First-principles data

At the DFT-r2SCAN level, Bi₃AlMo₂O₁₂ in C2/c shows an elastic constant (C11) of 176 GPa, an elastic constant (C12) of 47.7 GPa, an elastic constant (C13) of 54.5 GPa, an elastic constant (C22) of 121 GPa, an elastic constant (C23) of 51.6 GPa and an elastic constant (C33) of 177 GPa. At the DFT-r2SCAN level, Y₃Mg₃CuAg₂ in P6̄2m shows an elastic constant (C11) of 86.2 GPa, an elastic constant (C12) of 43.5 GPa, an elastic constant (C13) of 56.7 GPa, an elastic constant (C33) of 75.9 GPa and an elastic constant (C44) of 36.5 GPa.